DFT results

PBEsol run on MAX-phase Nb2GaC finished: intrinsic resistivity at 300 K = 21.2 μΩ-cm
PBE run on CoWN2 (P6_3/mmc) finished: largest site-resolved magnetic moment = 1.98 μB, μ_0M_s = 0.00 T, magnitude of the spin polarization at the Fermi level = 0.0 %, energy advantage of parallel spin alignment over the best alternative arrangement = -115 meV per magnetic atom
r²SCAN+rVV10 run on LiBI4 (I-4) finished: volume per atom = 34.8 Å³/atom
LAK run on PtAgCu2 (P2/m), +2% biaxial strain in the (001) plane finished: average DOS within approximately ±0.2 eV of the Fermi level = 0.290 states/eV per atom, mean Fermi velocity ⟨v_F⟩ = 8.507 10⁵ m/s